Calculations on n-type carriers in B1 Cl2 K1 O3 Zn2 in No. 155 with HSE06+SOC yield a maximum PF/τ at 300 K of 2.9 ×10¹⁰ W/(m K² s), a maximum PF/τ at 600 K of 8.0 ×10¹⁰ W/(m K² s) and a maximum PF/τ at 900 K of 14 ×10¹⁰ W/(m K² s).

Calculations on Au1 Ba1 Te3 Y1 in No. 63 with r2SCAN and r2SCAN+rVV10 (remark: has imaginary modes) yield an electronic part of the relative permittivity (εel) of 8.84, a n of 2.97, a birefringence δ of 0.210, a below-bandgap Fresnel reflectance of 0.247, an electronic part of the polarisability (αel) of 32.7 Å³ per formula unit and a max. polar LO freq. of 180 cm^-1.

With r2SCAN+U, we obtain for Ce1 Cs2 Cu3 F12 in No. 166 a Cu quadrupolar coupling magnitude of 122 MHz and a highest zero-field quadrupole resonance frequency of the Cu nuclei of 61.1 MHz.

With r2SCAN+rVV10, we obtain for C₁₂H₁₃Cl₃O in No. 4 a number of electrons in occupied 2p states per C atom of 2.8, a carbon 2p band centre (filled states only, valence band top at zero) of -4.26 eV, a number of electrons in occupied 1s states per H atom of 0.7, a hydrogen 1s band centre (filled states only, valence band top at zero) of -4.73 eV, a number of electrons in occupied 2p states per O atom of 4.6 and an oxygen 2p band centre (filled states only, valence band top at zero) of -2.96 eV.

With r2SCAN, we obtain for Cr1 Ge2 La6 S14 in No. 1 (temperature: 600 K) a frequency below which phonons contribute 50% of κL of 35 cm^-1 and a frequency below which phonons contribute 90% of κL of 69 cm^-1.

With r2SCAN, we obtain for CaYPdGa in Amm2 a mean net atomic charge of Ca from Bader analysis of 1.32 e, a mean net atomic charge of Y from Bader analysis of 1.57 e, a mean net atomic charge of Pd from Bader analysis of -1.71 e and a mean net atomic charge of Ga from Bader analysis of -1.19 e.

Calculations on the (010) surface of CsAgUTe3 in Cmcm (ending in half a plane of Cs over 2 Te) with r2SCAN+rVV10 yield a calculated energy gap at the surface of 0.56 eV.

Calculations on Ni1 O4 Pt1 in No. 109 with r2SCAN+U yield a CIELAB lightness L* of 53, an a* (CIELAB colour) of 11, a CIE b* of -4 and a C*ab of 12.